orthorhombic CuMn$_2$Cr$_2$VS$_8$ [Imm2, no. 44]
functional: DFT-r2SCAN
cell volume V: 501.5 Å³
number of formula units Z: 2

Mg2IrAg [Fm-3m]
functional: DFT-r2SCAN
cell volume V (16 atoms): 256.3 Å³

B3 BeSe
functional: revTPSS
cell volume V (Z = 4): 138.0 Å³
volume per atom: 17.25 Å³

SnSi5C6 [R3]
functional: DFT-PBEsol
cell volume V (hexagonal axes): 401.8 Å³
number of formula units Z: 3
volume per atom: 11.16 Å³

SnPbSi2O8 [Cmmm]
functional: DFT-r2SCAN
cell volume V (24 atoms): 247.2 Å³

tetragonal CdI [I4/mmm, no. 139]
functional: r2SCAN+rVV10
cell volume V: 271.4 Å³
number of formula units Z: 4
volume per atom: 33.93 Å³

monoclinic Tl$_2$TaCl$_6$ [C2/m, no. 12]
functional: r2SCAN+rVV10
cell volume V (Z = 2): 471.1 Å³

La2Pt7 [R-3m]
functional: DFT-r2SCAN
cell volume V (hexagonal axes): 1033 Å³
number of atoms in the cell: 54

tetragonal LiHg$_2$GaS$_4$ [I$\bar{4}$2m, no. 121]
functional: DFT-r2SCAN
cell volume V (16 atoms): 366.9 Å³
volume per atom: 22.93 Å³

cubic Rb [Im$\bar{3}$m, no. 229]
functional: PET-MAD-S 1.6 (machine-learned potential)
cell volume V (2 atoms): 187.4 Å³
volume per atom: 93.69 Å³

tetragonal V$_2$Pd$_3$Zn [P4/mmm, no. 123]
functional: PET-OMat-S (machine-learned potential)
cell volume V: 85.69 Å³
number of formula units Z: 1
volume per atom: 14.28 Å³

trigonal CaZn$_2$P$_2$ [P$\bar{3}$m1, no. 164]
functional: LAK
cell volume V (5 atoms): 97.75 Å³

rhombohedral MgHg$_6$Te$_7$ [R3m, no. 160]
functional: DFT-PBEsol
cell volume V (hexagonal axes, 42 atoms): 1442 Å³

monoclinic N$_3$SO$_2$F [Cc, no. 9]
functional: r2SCAN+rVV10
cell volume V (28 atoms): 380.8 Å³
volume per atom: 13.60 Å³

L10 CoPt
functional: DFT-r2SCAN
cell volume V (Z = 1): 26.72 Å³
volume per atom: 13.36 Å³

monoclinic Bi$_2$CuO$_2$I$_3$ [P2$_1$/m, no. 11]
functional: r2SCAN+rVV10
cell volume V: 411.2 Å³
number of atoms in the cell: 16